First-principles data

| crystal | symmetry | method | result |
|---|---|---|---|
| Cu3 Ni4 Pd1 | #166 | MACE-MPA-0 (machine-learned potential) | conventional cell volume (hexagonal axes, Z = 3) 285.8 Å³; volume per atom 11.91 Å³ |
| N4 Nb1 Ta1 Ti2 | #139 | GGA-PBEsol | conventional cell volume (16 atoms) 159.1 Å³ |
| Ag1 Cu1 In2 S3 Te1 | #8 | GGA-PBEsol | conventional cell volume (16 atoms) 387.2 Å³ |
| Ce3 Ga3 Ge2 O10 S3 | #190 | GGA-PBE | conventional cell volume 673.3 Å³; number of atoms in the cell 42 |
| Ge1 Mn1 Zn1 | #63 | r²SCAN | conventional cell volume 185.4 Å³; number of atoms in the cell 12 |
| Mn1 Nb2 Zr1 | #123 | vdW-DF2 | conventional cell volume (Z = 1) 73.88 Å³ |
| Br1 Cl2 La2 | #12 | r2SCAN+rVV10 | conventional cell volume 626.4 Å³; number of formula units Z 4 |
| Ge2 Ta1 Ti1 V2 | #99 | GGA-PBEsol | conventional cell volume 88.62 Å³; number of atoms in the cell 6 |
| Au1 Bi1 Li2 | #216 | GGA-PBEsol | conventional cell volume (Z = 4) 301.5 Å³; volume per atom 18.85 Å³ |
| Mg2C3 | C2/m | r²SCAN | conventional cell volume (Z = 2) 107.9 Å³ |
| Cr1 Re1 S4 | #10 | PET-OMat-S (machine-learned potential) | conventional cell volume (6 atoms) 96.05 Å³ |
| Bi2 Ga2 In1 P1 | #119 | PET-OMAD-S (machine-learned potential) | conventional cell volume 349.5 Å³; number of atoms in the cell 12 |
| Al4 Co1 Cu3 | #65 | GGA-PBEsol | conventional cell volume 199.1 Å³; number of atoms in the cell 16 |
| α-Hf | - | r²SCAN | conventional cell volume 44.72 Å³; number of atoms in the cell 2 |
| As1 C1 F5 N2 O1 S2 | #14 | SevenNet-0+D3(BJ) (machine-learned potential) | conventional cell volume 678.7 Å³; number of formula units Z 4; volume per atom 14.14 Å³ |
| Fe1 Nb1 O4 | #12 | r2SCAN+U | conventional cell volume 307.4 Å³; number of atoms in the cell 24; volume per atom 12.81 Å³ |